TiPtNiZn (space group I-4m2, No. 119), ε_[100] = -1.5%, uniaxial / PBEsol (remark: doubtful: the average over energy may be far from the value at the Fermi level itself, and can even change the other way) / density of states within about 0.2 eV of the Fermi level 0.652 states/eV per atom
MgAuZn (space group Pm, No. 6) / WC / density of states within about 0.2 eV of the Fermi level 0.298 states/eV per atom
TiMo3C2N2 (space group P-3m1) / HSE06 / density of states within about 0.2 eV of the Fermi level 0.285 states/eV per atom
Ti2FeN (space group P63/mmc, No. 194) / r2SCAN / density of states within about 0.2 eV of the Fermi level 0.542 states/eV per atom / spin polarisation near the Fermi level 0.57 % / largest spin moment on one atom 2.322 μB
LuAlSi (space group Cmcm, No. 63) / optB86b-vdW / density of states within about 0.2 eV of the Fermi level 0.278 states/eV per atom
WCu2Ni (space group P4/mmm, No. 123) / PBEsol+SOC / density of states within about 0.2 eV of the Fermi level 1.302 states/eV per atom
V2CPb (space group P63/mmc, No. 194) / LAK / density of states within about 0.2 eV of the Fermi level 0.533 states/eV per atom
Tl3RbS2 (space group P-4m2, No. 115), at p = 0.5 GPa / WC / density of states within about 0.2 eV of the Fermi level 0.030 states/eV per atom
BaCaMg (space group I4mm, No. 107), -1% equibiaxial strain in (110) / HSE06 / density of states within about 0.2 eV of the Fermi level 0.944 states/eV per atom / mean Fermi velocity 3.322 10⁵ m/s / energy relative to the unstrained cell 1.031 meV/atom / mean in-plane stress, positive in tension -0.388 GPa
InGaSe2 (space group R3m), on the lattice of InAlSe2 / AM05 / density of states within about 0.2 eV of the Fermi level 0.167 states/eV per atom / mean Fermi velocity 5.283 10⁵ m/s
CaPtLi2 (space group P4/mmm, No. 123) / PBEsol / density of states within about 0.2 eV of the Fermi level 0.330 states/eV per atom / shear modulus (Hill average) 20.94 GPa / Young's modulus (Hill average) 53.69 GPa / elastic constant C11 78.54 GPa / elastic constant C12 54.30 GPa / elastic constant C13 18.58 GPa
TiMnCo4 (space group F-43m, No. 216) / MN15-L (remark: doubtful) / density of states within about 0.2 eV of the Fermi level 0.968 states/eV per atom / spin polarisation near the Fermi level -59.69 % / largest spin moment on one atom 4.020 μB
CuSnBi (space group R-3m, No. 166), at p = 6 GPa / r2SCAN+SOC (remark: doubtful) / density of states within about 0.2 eV of the Fermi level 0.405 states/eV per atom
TiIn2(100) (space group Cmmm, No. 65), t_film = 4.2 Å / r2SCAN+SOC / density of states within about 0.2 eV of the Fermi level 1.151 states/eV per atom
Sc2N (space group P63mc, No. 186) / r2SCAN+D3(BJ)-ATM / density of states within about 0.2 eV of the Fermi level 0.698 states/eV per atom
Mo2Ag2Cu (space group I4mm, No. 107) / HSE12s+SOC / density of states within about 0.2 eV of the Fermi level 0.580 states/eV per atom
TiCrNb2C4 (space group C2/m, No. 12) / MS1 / density of states within about 0.2 eV of the Fermi level 0.252 states/eV per atom / spin polarisation near the Fermi level -16.56 % / largest spin moment on one atom 2.195 μB
SrAuO2 (space group Cmmm) / PBEsol / density of states within about 0.2 eV of the Fermi level 0.081 states/eV per atom
Ni2CuAl2(11-20) (space group P3m1, No. 156), t_film = 4.0 Å / r2SCAN (remark: doubtful) / density of states within about 0.2 eV of the Fermi level 0.590 states/eV per atom
AuCu2Li (space group I-4m2, No. 119) / LDA / density of states within about 0.2 eV of the Fermi level 0.264 states/eV per atom / mean Fermi velocity 9.714 10⁵ m/s
LaAuAl6 (space group P4/mmm) / HSE06 / density of states within about 0.2 eV of the Fermi level 0.212 states/eV per atom
TaSe2 (space group R-3m), on the lattice of TaS2 / r2SCAN+D3(BJ) / density of states within about 0.2 eV of the Fermi level 0.440 states/eV per atom / shear modulus (Hill average) 49.51 GPa / Young's modulus (Hill average) 126.0 GPa / elastic constant C11 197.9 GPa / elastic constant C12 51.46 GPa / elastic constant C13 47.59 GPa
Hf3Sn2 (space group P4/mbm, No. 127) / MS-B86bl / density of states within about 0.2 eV of the Fermi level 0.712 states/eV per atom
Hf3Pt2NiAl3 (space group P-62m) / LDA / density of states within about 0.2 eV of the Fermi level 0.296 states/eV per atom
Rh3CuAl2 (space group P3m1, No. 156) / LDA / density of states within about 0.2 eV of the Fermi level 0.566 states/eV per atom
AuCu2GeTe4 (space group I-42m, No. 121), +2% equibiaxial strain in (001) / HSE06 / density of states within about 0.2 eV of the Fermi level 0.444 states/eV per atom
La2Rh3Ni (space group R-3m, No. 166) / HSE06 / density of states within about 0.2 eV of the Fermi level 0.440 states/eV per atom / shear modulus (Hill average) 41.43 GPa / Young's modulus (Hill average) 113.0 GPa / elastic constant C11 202.6 GPa / elastic constant C12 102.6 GPa / elastic constant C13 102.8 GPa
NbWSSe3 (space group P3m1, No. 156), at p = 2 GPa / HISS / density of states within about 0.2 eV of the Fermi level 0.351 states/eV per atom
La2FeZnO6 (space group R-3, No. 148), at p = 15 GPa / AM05 / density of states within about 0.2 eV of the Fermi level 0.544 states/eV per atom / spin polarisation near the Fermi level -100 % / largest spin moment on one atom 1.664 μB
Ni2AuSn2 (space group P3m1, No. 156), at p = 3 GPa / LDA / density of states within about 0.2 eV of the Fermi level 0.402 states/eV per atom
Ag3Cd (space group Pm-3m), on the lattice of Ag3In / PBEsol+SOC / density of states within about 0.2 eV of the Fermi level 0.271 states/eV per atom / mean Fermi velocity 12.60 10⁵ m/s
dinickel boride (space group I4/mcm, No. 140), ε_[001] = +2.4%, uniaxial / PBEsol / density of states within about 0.2 eV of the Fermi level 0.585 states/eV per atom / energy relative to the unstrained cell 4.289 meV/atom / uniaxial stress, positive in tension 6.782 GPa